Calculated properties

r2SCAN shifted to the HSE06 gap predicts that NaMn(CN)3 (space group R-3) has a refractive index at 589 nm (across c) of 2.20 and a refractive index at 589 nm (along c) of 2.44.

r2SCAN shifted to the HSE06 gap predicts that CaHoCuSe$_3$ (space group Cmcm, no. 63) has a refractive index at 589 nm (along a) of 2.88, a refractive index at 589 nm (along b) of 2.81 and a refractive index at 589 nm (along c) of 2.85.

r2SCAN shifted to the HSE06 gap predicts that Y$_2$MnS$_4$ (space group Cmc2$_1$, no. 36) has a refractive index at 589 nm (along a) of 2.69, a refractive index at 589 nm (along b) of 2.66 and a refractive index at 589 nm (along c) of 2.61.

r2SCAN+rVV10 shifted to the HSE06 gap gives LiSrTeI (space group R-3m) a refractive index at 589 nm (across c) of 2.17 and a refractive index at 589 nm (along c) of 2.16.

r2SCAN+rVV10 shifted to the HSE06 gap gives CaGa2Br6 (space group R3) a refractive index at 589 nm (across c) of 1.97 and a refractive index at 589 nm (along c) of 1.94.

r2SCAN+rVV10 shifted to the HSE06 gap predicts that C$_6$H$_4$CuN$_6$O$_2$ (space group P2$_1$/m, no. 11) has a refractive index at 589 nm (along b) of 1.67, a refractive index at 589 nm (along a) of 1.69 and a refractive index at 589 nm (perpendicular to the ab plane) of 1.81.

r2SCAN shifted to the HSE06 gap predicts that CsNa$_2$TaO$_4$ (space group I$\bar{4}$2m, no. 121) has a refractive index at 589 nm (across c) of 1.72 and a refractive index at 589 nm (along c) of 1.73.

r2SCAN shifted to the HSE06 gap gives SrMgAsF (space group P4/nmm, no. 129) a refractive index at 589 nm (across c) of 2.71 and a refractive index at 589 nm (along c) of 2.54.

r2SCAN+rVV10 shifted to the HSE06 gap predicts that CsUOSe$_2$ (space group P2$_1$/m, no. 11) has a refractive index at 589 nm (at 25° from a) of 2.05, a refractive index at 589 nm (at 40° from c) of 2.22 and a refractive index at 589 nm (along b) of 2.41.

DFT (PBEsol) predicts that CuAuAgIn (space group Pmm2) (remark: doubtful) has a refractive index at 589 nm of 1.205 and a refractive index at 193 nm of 1.213.

r2SCAN+rVV10 shifted to the HSE06 gap gives C$_{10}$H$_{10}$BrNO$_3$S (space group P$\bar{1}$, no. 2) a refractive index at 589 nm (at 28° from a) of 1.59, a refractive index at 589 nm (at 16° from b) of 1.92 and a refractive index at 589 nm (at 18° from c) of 1.98.

r2SCAN shifted to the HSE06 gap gives Sr$_4$BiPt$_4$O$_{11}$ (space group P$\bar{1}$, no. 2) a refractive index at 589 nm (nearly perpendicular to the ab plane) of 2.21, a refractive index at 589 nm (at 8° from b) of 2.65 and a refractive index at 589 nm (nearly perpendicular to the bc plane) of 2.79.